{"formula": "V2RuSi", "sg": "Pma2", "xc": "r2SCAN meta-GGA", "magnetic moment [μB/formula unit]": 0.00}
{"formula": "Sb3TeBr7", "sg": "P3m1", "xc": "vdW-DF3-opt2", "magnetic moment [μB/formula unit]": 0.00}
{"formula": "NdCuAl3", "sg": "I4mm", "xc": "BEEF-vdW", "remark": "other calculations of this phase find no net moment", "net moment per formula unit [μB]": 3.39}
{"formula": "LuBiWO6", "sg": "Pc, monoclinic", "xc": "HSE06 hybrid DFT", "magnetic moment [μB/formula unit]": 0.00}
{"formula": "RaBa2Ac2Sb2Se3", "sg": "R3m, rhombohedral", "xc": "r2SCAN+rVV10", "net magnetic moment [μB/formula unit]": 0.00}
{"formula": "CdGaPS", "sg": "R3m", "xc": "r2SCAN meta-GGA", "magnetic moment [μB/formula unit]": 0.00}
{"formula": "Y2MoNbSi2", "sg": "P-4m2", "xc": "r2SCAN meta-GGA", "remark": "doubtful: two programs disagree under PBEsol; another spin order may be lower", "net magnetic moment per formula unit [μB]": 1.26}
{"formula": "Zr2SnO6", "sg": "P-3m1, trigonal", "xc": "r2SCAN+rVV10", "total magnetic moment [μB/formula unit]": 0.00}
{"formula": "CdMnTe2", "sg": "R3m, rhombohedral", "xc": "DFT-LDA", "remark": "not the ground state", "magnetic moment per formula unit [μB]": 4.98}
{"formula": "ScFe10Si2", "sg": "Immm, orthorhombic", "xc": "r2SCAN meta-GGA", "net magnetic moment [μB per formula unit]": 23.55}
{"formula": "In2AsP", "sg": "P-4m2, tetragonal", "xc": "HSE06 hybrid DFT", "total magnetic moment per formula unit [μB]": 0.00}
{"formula": "KLiNb2O4", "sg": "P63/mmc, hexagonal", "xc": "r2SCAN meta-GGA", "net moment [μB/formula unit]": 0.00}
{"formula": "Mn2SiC", "sg": "P63/mmc, hexagonal", "xc": "r2SCAN meta-GGA", "total magnetic moment [μB per formula unit]": 0.00}
{"formula": "FeCoSi2", "sg": "P4/mmm, tetragonal", "xc": "r2SCAN meta-GGA", "remark": "another spin order may be lower", "net magnetic moment [μB per formula unit]": 1.14}
{"formula": "LiAgO2", "sg": "Pnma", "xc": "r2SCAN+rVV10", "total spin moment [μB per formula unit]": 0.00}
{"formula": "Fe5OsAl2", "sg": "Immm", "xc": "r2SCAN meta-GGA", "magnetic moment per formula unit [μB]": 12.83}